Task: estimate the r2SCAN+rVV10 result for I4/mmm OsAl2(001) on P42/mnm MgF2(110).
Answer: work of separation per unit area 1.10 J m⁻², shortest interatomic distance across the interface 1.88 Å and interface dipole (ID) -0.472 eV

Q: What does r2SCAN+rVV10 give for Ag3PS4(100) with a CdCN2(11-20) overlayer?
A: The work of separation per unit area is 0.565 J m⁻², the shortest interatomic distance across the interface is 2.12 Å and the interface dipole (ID) is -0.129 eV.

Q: What does r2SCAN+rVV10 give for Pd(001) bonded to scheelite-type BaWO4(001) (remark: this method failed a lab check: a work of adhesion's change between two substrates)?
A: The interface separation energy is 0.79 J m⁻², the min(W_sep, 2γ_metal) is 0.79 J m⁻² and the equilibrium contact angle is 129 degrees.

Task: estimate the r2SCAN+rVV10 result for Ti2O(0001) with a WSi2(110) overlayer.
Answer: work of separation per unit area 4.88 J m⁻², shortest interatomic distance across the interface 2.46 Å and contact potential difference Φ(WSi2) − Φ(Ti2O) -0.410 eV